First-principles data

r2SCAN+rVV10 gives Li$_{2}$TaNbIr$_{2}$Ga$_{2}$ (R3m) a cell volume V (hexagonal axes, 24 atoms) of 341.3 Å³ and a volume per atom of 14.22 Å³.
PET-OMAD-S (machine-learned potential) predicts that SnGe (I$\bar{4}$m2) has a cell volume of 90.15 Å³, a number of formula units Z of 2 and a volume per atom of 22.54 Å³.
DFT (r2SCAN) gives Li2ScIn2 (I4/mmm) a cell volume V (Z = 2) of 197.9 Å³.
DFT (r2SCAN) predicts that Ti$_{3}$Co$_{2}$Ir (P4/mmm) has a unit cell volume (Z = 1) of 83.22 Å³.
DFT (r2SCAN) predicts that Zr$_{5}$Sn$_{3}$Si (P6$_{3}$/mcm) has a unit cell volume (18 atoms) of 383.0 Å³.
DFT (r2SCAN) gives Na$_{2}$In (I4/mcm) a volume of the unit cell (12 atoms) of 380.4 Å³ and a volume per atom of 31.70 Å³.
mBEEF predicts that ScZr$_{3}$ (P$\bar{6}$m2) has a unit cell volume (4 atoms) of 94.10 Å³ and a volume per atom of 23.53 Å³.
DFT (r2SCAN) gives Pd$_{8}$ZnIn$_{2}$ (C2/m) a volume of the conventional unit cell of 344.3 Å³ and a number of formula units Z of 2.
r2SCAN+rVV10 gives Tl$_{2}$Hg$_{3}$Ge$_{2}$Te$_{8}$ (C2) a unit cell volume (30 atoms) of 1021 Å³.
MS1 gives CsRbSe (F$\bar{4}$3m) a volume of the unit cell (12 atoms) of 579.7 Å³.
r2SCAN+rVV10 predicts that HoMnO$_{4}$ (I4$_{1}$/amd) has a volume of the conventional unit cell (24 atoms) of 306.2 Å³.
DFT (PBEsol) gives Sr$_{2}$Co$_{3}$Ge (R$\bar{3}$m) a volume of the conventional unit cell (hexagonal axes) of 303.4 Å³ and a number of atoms in the cell of 18.